formula, space group, theory, lowest zone-center optical phonon frequency (negative if imaginary) [cm^-1]
Ba3Hf2PbO9, P-3m1, PBEsol0, 85.06